DFT results

r2SCAN run on SrHgO2 in R-3m finished: electron effective mass = 0.62 electron masses